crystal  symmetry  theory  result
Rb2AmBr6  C2/m  HSE06  calculated minimum direct band gap 1.16 eV
α-Ta2C  P-3m1  the Boltzmann equation for a metal (r2SCAN, scaled by Ziman's formula, with PBEsol's spin-orbit correction)  phonon-limited electrical resistivity at 77 K from the Ziman formula 3.45 micro-ohm cm